When a neutral Sn-on-Au antisite in NiAuSn4 (space group P4/mmm) (24-atom cell) is calculated with r2SCAN meta-GGA, the mean outward NN displacement Δr around the defect is 0.113 Å and the largest displacement magnitude among host-lattice atoms is 0.116 Å. We ran r2SCAN meta-GGA on C14 TaMn2 and found that its shear modulus G is 115 GPa and its elastic modulus is 262 GPa. When Ti5Al (space group Cmmm, No. 65) is calculated with DFT (PBEsol), the electronic density of states near the Fermi level (within about 0.2 eV) is 1.263 states/eV per atom, the Drude ħω_p (rms average over x, y and z) is 3.038 eV and the orientationally averaged ρλ figure of merit is 11.59 10⁻¹⁶ Ω m². When Cs3KCd2Sn2 (space group Pm) is calculated with r2SCAN meta-GGA, the average volume per atom is 44.7 Å³/atom. When CuNiCoSe4 (space group Imma, No. 74) is calculated with r2SCAN meta-GGA, the first-neighbor distance r(Co–Se) is 2.37 Å, the first-neighbor distance r(Cu–Se) is 2.37 Å and the first-neighbor distance r(Ni–Se) is 2.40 Å. We ran r2SCAN meta-GGA on the (310) surface of Ta4FeSi (space group P4/mcc) and found that its surface energy σ is 2.95 J/m^2. When Ba2CdTe3 (space group Pnma, No. 62) (gap: HSE06, wavelength: 589, thickness: 500) is calculated with r2SCAN+rVV10 with independent particles and HSE06's gap, where absorption reaches 1 per μm, the threshold energy hν for an absorption coefficient of 1 per micron is 2.37 eV. When the (100) facet of CoCu8 (space group I4/mmm, No. 139) (11.3 Å thick layer) is calculated with r2SCAN meta-GGA, the surface energy σ is 1.86 J/m^2. We ran r2SCAN meta-GGA on Sc4Ni2InGe4 (space group C2/m) and found that its plasma frequency is 1.96 eV, its rms Fermi velocity ⟨v_F²⟩^(1/2) is 3.13 ×10⁵ m/s, its ρ·λ is 43.5 ×10⁻¹⁶ Ω m², its minimum plasma frequency is 1.24 eV, its Drude plasma energy (maximum over directions) is 2.62 eV and its ρ_0λ along the best axis is 26.3 ×10⁻¹⁶ Ω m². When the La_Zr–V_O pair in monoclinic ZrO2 (space group P21/c, No. 14) is calculated with r2SCAN meta-GGA, the E_bind for (La_Zr–V_O)^+2 formed from La_Zr^0 + V_O^+2 (positive = bound) is 0.48 eV, the E_bind for (La_Zr–V_O)^+1 formed from La_Zr^-1 + V_O^+2 (positive = bound) is 1.16 eV, the E_bind for (La_Zr–V_O)^0 formed from La_Zr^-1 + V_O^+1 (positive = bound) is 0.86 eV, the E_bind for (La_Zr–V_O)^-1 formed from La_Zr^-1 + V_O^0 (positive = bound) is 0.37 eV and the E_bind for (La_Zr–V_O)^-2 formed from La_Zr^-1 + V_O^-1 (positive = bound) is 0.22 eV. We ran r2SCAN meta-GGA on rhombohedral NdAl3(BO3)4 (at 300 kelvin) and found that its 50% thermal conductivity accumulation frequency is 105 cm^-1 and its 90% thermal conductivity accumulation frequency is 267 cm^-1. When the monoclinic TiO (001)/rhombohedral InF3 (01-12) interface is calculated with r2SCAN+rVV10 (remark: this method failed a lab check: work of separation), the separation work is 3.12 J/m^2. When Al_i diffusion in ordered ferroelectric Hf0.5Zr0.5O2 (q=+3) is calculated with RPA+ on HSE06's orbitals (remark: this method missed its lab check), the E_m along [1 0 0] is 2.22 eV. We ran r2SCAN+rVV10 on YIn2GaBr6 (space group R3) and found that its Bader volume averaged over Y sites is 14.8 Å³, its Bader volume averaged over In sites is 34.1 Å³, its Bader volume averaged over Ga sites is 24.1 Å³ and its Bader volume averaged over Br sites is 39.2 Å³. We ran HSE06 hybrid DFT on MgHgSn2P4 (space group I-42m) and found that its calculated direct gap E_g^dir is 0.96 eV. We ran r2SCAN+U+rVV10 on (NH4)2Mn(SO4)F3 (space group P21/c, No. 14) and found that its average volume per atom is 9.3 Å³/atom.